DFT results

With HSE06 hybrid DFT, we obtain for a random alloy of HgS0.238Te0.762 [P3221] an Ec(M) − E_VBM of 1.36 eV. With HSE06 hybrid DFT, we obtain for the random-alloy phase of (BixSb1−x)2Te3 (x = 0.1) [R-3m] an energy gap Eg from the VBM to the CB valley at k ≈ (0, 0.07, 1.04) of 0.57 eV, an energy gap Eg from the VBM to the CB valley at k ≈ (0.07, 0.07, 0) of 0.66 eV, an energy gap to the conduction band edge at the zone-boundary point k = (0.5, 0, 0.5) of 0.69 eV and an energy gap Eg from the VBM to the CB valley at k ≈ (0.23, 0, 0.8) of 0.80 eV. With HSE06 hybrid DFT, we obtain for the random-alloy phase of ScxY1−xAlO3 (x = 0.625) [Pnma] an energy gap Eg from the VBM to the CB valley at k ≈ (0, 0, 0.27) of 6.66 eV, an energy gap Eg from the VBM to the CB valley at k ≈ (0, 0.43, 0) of 6.67 eV, an energy gap to the conduction band edge at the zone-boundary point k = (0, 0.5, 0.5) of 6.69 eV, an energy gap Eg from the VBM to the CB valley at k ≈ (0, 0, 0.13) of 6.72 eV, an energy gap Eg from the VBM to the CB valley at k ≈ (0.33, 0, 0) of 6.75 eV and an energy gap to the conduction band edge at the zone-boundary point k = (0.5, 0, 0) of 6.81 eV. With HSE06 hybrid DFT, we obtain for the random-alloy phase of MgSe1−xSx (x = 0.889) [F-43m] a band gap from the valence band maximum to the conduction band edge at X of 4.67 eV. Calculations on the random-alloy phase of MgxZn1−xSiAs2 (x = 0.1) [I-42d] with HSE06 hybrid DFT yield an energy gap Eg from the VBM to the CB valley at k ≈ (0.07, 0, 1) of 1.90 eV and an energy gap to the conduction band edge at the zone-boundary point k = (0.5, 0.5, 0) of 2.04 eV. With HSE06 hybrid DFT, we obtain for the random-alloy phase of Al3.778B0.222C3 [R-3m] an energy gap to the conduction band edge at the zone-boundary point k = (0, 0.5, 1) of 2.27 eV.